Calculated properties

crystal, space group, theory, magnetic moment [μB/formula unit]
Fe3 Sc2 Si1, P6_3/mmc, r²SCAN, 0.00
LiMgSn, F-43m, r²SCAN, 0.00
S2 Sn2 Te1, Ama2, r²SCAN+rVV10, 0.00
cesium copper tribromide (CsCuBr3), C222_1, r²SCAN+rVV10, 0.00
Co4 Fe3 H1, I4/mmm, GGA-PBE, 14.50
manganese selenide (MnSe), P6_3mc, r²SCAN, 0.00
Hf2 N10 Ta6 Y1, Pm, GGA-PBEsol, 0.00
CrAsO3, P63mc, r²SCAN+U, 0.00
Au1 B1 Mn1, Cmcm, r²SCAN, 0.00
F19 Fe10 O1, Amm2, r²SCAN+U, 1.00
Al1 Au4, P4/mnc, r²SCAN, 0.00
Ca1 Sn1 Te2, P4/mmm, HSE06+D3, 0.00